We ran r2SCAN meta-GGA on CuZrSiAs (space group No. 129) (remark: −2.51 eV on another face) and found that its r2SCAN-calculated chlorine adsorption energy ΔE_Cl is -1.96 eV.
When DyCsSeS (space group No. 186) is calculated with G0W0 with the Bethe-Salpeter equation (from r²SCAN) (remark: estimated for the indirect exciton, with the direct one at 3.94 eV; 4f levels left out), the computed E<sub>g</sub>^opt (G0W0+BSE) is 3.24 eV.
We ran HSE06 hybrid DFT on Sr4MgCdP2As2 (space group Pm) and found that its formation enthalpy is -1.05 eV/atom.
When BiFeO3 (space group R-3c) is calculated with r²SCAN with spin–orbit coupling, the MAE per unit volume is -0.80 MJ/m³ and the anisotropy energy E<sub>ani</sub> is -0.30 meV per magnetic atom.
We ran r2SCAN meta-GGA on the V<sub>O</sub> defect in melt-quenched amorphous InGaZnO<sub>4</sub> (mean of the individual site values, E<sub>F</sub> at the valence band top, Δμ = 0 relative to the O<sub>2</sub> molecule) (remark: the same calculation in HSE06 failed its lab check; a learned potential made the glass) and found that its formation energy in charge state +2 is -0.24 eV and its formation energy in charge state 0 is 3.68 eV.
We ran r²SCAN+rVV10 on CoK<sub>2</sub>S<sub>2</sub> (space group No. 72) (temp. 300 K) and found that its median speed of heat-carrying phonons along the lowest-κ direction is 1.5 km s⁻¹ and its median heat-carrier lifetime in the least thermally conductive direction is 6.3 ps.
When AlPdSr<sub>2</sub>O<sub>6</sub> (space group No. 87) is calculated with HSE06 hybrid DFT, the computed bandgap E<sub>g</sub> for a single spin orientation is 2.20 eV.
When NpPbCsCl<sub>6</sub> (space group No. 74) is calculated with r²SCAN+U, the electron occupation of the 5p subshell per cesium atom is 6.0, the VBM-referenced center of mass of the occupied Cs 5p partial DOS is -8.86 eV, the electron occupation of the 6s subshell per lead atom is 2.0, the VBM-referenced center of mass of the occupied Pb 6s partial DOS is -7.04 eV, the electron occupation of the 6p subshell per lead atom is 1.2 and the electron occupation of the 6d subshell per neptunium atom is 1.6.
When Cu<sub>4</sub>RuSc (space group No. 216) is calculated with r2SCAN meta-GGA, the L* value is 85, the CIE 1976 a* coordinate is -5, the CIELAB b* is 2 and the C*<sub>ab</sub> is 6.
We ran SevenNet-l3i5 (machine-learned potential) on the neutral V<sub>P</sub> defect in ordered Ta<sub>0.25</sub>Nb<sub>0.75</sub>As<sub>0.5</sub>P<sub>0.5</sub> (space group No. 5) (32-atom supercell, elemental reference states) and found that its formation enthalpy is 3.55 eV.
When Nb<sub>2</sub>PS<sub>10</sub> (space group No. 18) is calculated with r²SCAN+rVV10 and r²SCAN, the hole Fröhlich coupling constant is 0.607, the h⁺ polaron binding energy is 24 meV and the average LO phonon energy is 41 meV.
When V<sub>2</sub>O<sub>3</sub> (space group No. 2) is calculated with r²SCAN+U, the net magnetic moment μ is 0.00 μ_B/atom.